Computed values

1. Mn5Cr4O12 (P-1): r²SCAN+U shear modulus 59.6 GPa, Young's modulus 161 GPa, Poisson ratio 0.35, density 4.90 g/cm³, hydrostatic bulk modulus 177 GPa, universal anisotropy index 0.71